With r2SCAN+U, we obtain for La2AlVO6 [P21/c] a valence-band separation E_v1 − E_v2 within the VBM spin channel of 0.00 eV.
With r²SCAN, we obtain for Rb₃TlRu₂O₈ [P3̄m1] a valence-band separation E_v1 − E_v2 within the VBM spin channel of 0.00 eV.
Calculations on Li3Cu2FeO6 [C2/m] with r2SCAN+U yield a valence-band separation E_v1 − E_v2 within the VBM spin channel of 0.06 eV.
Calculations on ordered Cs₁.₅Na₀.₅NpS₃ [C2/m] with r2SCAN+rVV10 yield a valence-band separation E_v1 − E_v2 within the VBM spin channel of 0.00 eV.
With r2SCAN+rVV10, we obtain for NaGdSe₂ [R3̄m] a valence-band separation E_v1 − E_v2 within the VBM spin channel of 0.00 eV.
Calculations on La4FeOS6 [Cm] with r²SCAN yield a valence-band separation E_v1 − E_v2 within the VBM spin channel of 0.82 eV.
With r2SCAN+U, we obtain for BaCoO₃ [Cmcm] a valence-band separation E_v1 − E_v2 within the VBM spin channel of 0.28 eV.
With r²SCAN, we obtain for NaLiRuO3 [C2/m] a valence-band separation E_v1 − E_v2 within the VBM spin channel of 0.05 eV.
With r2SCAN+U+rVV10, we obtain for TlCdFe₂Br₈ [P1] a valence-band separation E_v1 − E_v2 within the VBM spin channel of 0.42 eV.
Calculations on (H₃O)Fe(H₅O₂)F₅·2H₂O [Pc] with r2SCAN+U+rVV10 yield a valence-band separation E_v1 − E_v2 within the VBM spin channel of 0.00 eV.
Calculations on CuZrI₆ [C2] with r2SCAN+rVV10 yield a valence-band separation E_v1 − E_v2 within the VBM spin channel of 0.01 eV.
Calculations on PbMnSn₂Cl₈ [P1̄] with r2SCAN+U+rVV10 yield a valence-band separation E_v1 − E_v2 within the VBM spin channel of 0.08 eV.